According to r2SCAN+rVV10, HoInSnCl6 (P312) (remark: 4f levels left out) has a hull distance of 59 meV/atom, a calculated density of 3.58 g/cm³ and an energy of formation including the spin-orbit interaction of -1.784 eV atom⁻¹.

At the r2SCAN+rVV10 level, BaLa$_2$Se$_4$ (I-42d) shows a root-mean-square displacement of Ba along one axis at 0 K of 0.037 Å, a root-mean-square displacement of La along one axis at 0 K of 0.037 Å and a root-mean-square displacement of Se along one axis at 0 K of 0.043 Å.

According to r2SCAN+U, Cs2KFeF6 (Fm-3m) has a Bader partial charge averaged over Cs sites of 0.92 e, a Bader partial charge averaged over K sites of 0.89 e, a Bader partial charge averaged over Fe sites of 2.13 e and a Bader partial charge averaged over F sites of -0.81 e.

According to r2SCAN, Pr$_9$Ga$_4$ (I4/m) has a real relative permittivity (n² − k²) at 633 nm of -1.8 and an ε$_2$ at 633 nm of 23.

At the r2SCAN level, Fe$_{83}$Mo$_5$P$_{12}$ glass (at.%) (remark: a learned potential made the glass) shows a phonon heat capacity C$_v$(500 K) in the harmonic approximation of 0.439 J g⁻¹ K⁻¹ and a phonon heat capacity C$_v$(600 K) in the harmonic approximation of 0.444 J g⁻¹ K⁻¹.

According to r2SCAN + SOC, SrMgGe (Pnma) (remark: The undoped crystal's own electrons and holes change the coefficient by 10 μV/K or more up to 10¹⁹ per cm³ at 600 K and up to 10²⁰ at 900 K, and the second set's often at heavier doping and lower temperature too. Those values, of which some even have their sign reversed, hang on the gap, and on giving electrons and holes the same relaxation time. r2SCAN usually makes a gap too narrow. HSE06 gives these bands a gap of 0.35 eV) has an intrinsic Seebeck coefficient along the c axis at 300 K of 102 uV/K.

At the r2SCAN+rVV10 with HSE06 band edges level, KLaTe$_2$ (0001) deposited on Sr$_3$V$_2$O$_8$ (0001) shows a valence band discontinuity ΔE$_v$ (positive if higher in KLaTe$_2$) of 2.00 eV and a conduction band discontinuity ΔE$_c$ (positive if higher in KLaTe$_2$) of -1.27 eV.

At the r2SCAN level, Hf2NbVGe2 (Immm) shows an E$_f$ of -0.69 eV atom⁻¹.